First-principles data

| formula | space group | system | method | remark | result | observed |
|---|---|---|---|---|---|---|
| orthorhombic NbTa2AsB2 | Amm2 | - | PBEsol | - | lowest q = 0 optical phonon frequency ν_opt (minus sign if imaginary) 70.86 cm-1 | - |
| tetragonal ordered Cs0.5Li0.5AgCl2 | I-42m | - | r2SCAN + SOC | - | r2SCAN band gap with spin-orbit coupling 2.24 eV | - |
| rock-salt MgSe | Fm-3m | lithium replacing magnesium | the study of a defect (r2SCAN, against HSE06's band edges, with one trapped carrier's self-interaction removed) | - | dopant formation energy at mid-gap -0.24 eV | - |
| tetragonal TlS | I4/mcm | - | optB88-vdW | - | ΔHf -0.27 eV atom⁻¹ | formation enthalpy -52.72 kJ/mol (298 K) |
| monoclinic Ru2Ca4O9 | P2_1/c | - | r2SCAN and HSE06 | - | ε∞ 5.21; ionic dielectric constant ε_ion 14.5; refractive index (RI) 2.28; double refraction 0.078; reflectivity below the band gap 0.153; αe 25.6 Å³ per formula unit | - |
| TaN | P-62m | at 6 GPa | r²SCAN | - | lowest q = 0 optical phonon frequency ν_opt (minus sign if imaginary) 151.8 cm-1 | - |
| monoclinic C14H16N2O3S | Pc | - | HSE06 | - | computed Eg 3.19 eV | - |
| cubic ordered AlSb0.125As0.875 | F-43m | magnesium replacing aluminum, site 16e, (x, y, z) = (0.13, 0.13, 0.13), μ limit with the lowest defect E_form | r2SCAN with HSE06 band edges | further charges may be stable | formation energy E_f of the defect with charge 0 for a Fermi level at the top of the valence band 1.18 eV; formation energy E_f of the defect with charge -1 for a Fermi level at the top of the valence band 1.64 eV | - |